Computed values

formula; space group; case; theory; frequency below which heat is carried in 100 nm grains (50%) [cm-1]; frequency below which heat is carried in 100 nm grains (90%) [cm-1]
tetragonal Sr₂YMn₃O₈; P4/mmm; at a temperature of 300 K; r2SCAN+U; 120; 460